CrB-type PrNi; BLYP; volume of the conventional unit cell 190.3 Å³; number of formula units Z 4
Pd3Hg4 [#71]; MACE-MPA-0 (machine-learned potential); volume of the conventional unit cell (Z = 2) 264.1 Å³; volume per atom 18.86 Å³
Pb2ZrTiO6 [#107]; PBE; volume of the conventional unit cell 281.5 Å³; number of atoms in the cell 20
C26H39Cl2N2O4Sc [C2]; r2SCAN+rVV10; volume of the conventional unit cell (148 atoms) 1283 Å³
CaZn2Al2 [I4/mmm]; r2SCAN; volume of the conventional unit cell (Z = 2) 189.9 Å³
body-centered cubic Na; SevenNet-0 (machine-learned potential); volume of the conventional unit cell 74.35 Å³; number of atoms in the cell 2
NbW2Mo3 [Cmmm]; PBEsol; volume of the conventional unit cell 189.2 Å³; number of formula units Z 2
AgCrSe2 [#160]; r2SCAN; volume of the conventional unit cell (hexagonal axes) 254.3 Å³; number of formula units Z 3
WGe2 [#139]; MACE-MPA-0 (machine-learned potential); volume of the conventional unit cell 92.92 Å³; number of formula units Z 2
Sn2GaO [R3m]; MACE-MPA-0 (machine-learned potential); volume of the conventional unit cell (hexagonal axes) 256.7 Å³; number of formula units Z 3
NiAs-type TiAs; LDA; volume of the conventional unit cell (Z = 2) 67.00 Å³
BaMg2Si2O7 [#15]; PET-MAD-S 1.6 (machine-learned potential); volume of the conventional unit cell 1263 Å³; number of formula units Z 8